Computed values

## C16H16N2O4Se (C2/c, no. 15)
r²SCAN+rVV10 results
hole mass (along c): 2.4 m_e

## Rb2Ce2CdSe6 (C2/m)
r²SCAN+rVV10 results
hole mass (along b): 1.9 m_e
hole mass (at 5° from a): 3.3 m_e
hole mass (at 5° from the normal to the ab plane): 23 m_e

## β-Cd3TeO6
r2SCAN results
hole mass (in the ab plane): 3.0 m_e
hole mass (along c): 3.5 m_e

## SrCr2(P2O7)2 (P-1, no. 2)
r²SCAN+U results
hole mass (at 4° from [11−1]): 2.0 m_e
hole mass (at 12° from a): 2.9 m_e

## Tl2Ti(IO3)6 (R-3, no. 148)
r2SCAN results
hole mass (in the ab plane): 5.9 m_e
hole mass (along c): 2.3 m_e

## AcAlV2O8 (P-3m1, no. 164)
r2SCAN results
hole mass (in the ab plane): 1.4 m_e

## YAg2InS4 (Imma, no. 74)
r2SCAN results
hole mass (along c): 0.41 m_e
hole mass (along a): 1.1 m_e
hole mass (along b): 1.1 m_e

## Mg14CoMnO16 (P4/mmm, no. 123)
r²SCAN+U results
hole mass (in the ab plane): 33 m_e
hole mass (along c): 1.1 m_e